According to r2SCAN meta-GGA, Tl2U3NpO12 [R-3m] has a DOS effective mass m$_{d}$* of the conduction band of 6.9 mₑ, an effective density of states at the conduction band edge at 300 K of 4.5e+20 per cm³, an energy distance to the next-lowest conduction band with the same spin orientation of 0.02 eV, an energy separation to the opposite-spin conduction band minimum of 0.02 eV, a m$_{h}$* (DOS) of 15 mₑ and a valence-band effective DOS at 300 K of 1.5e+21 per cm³.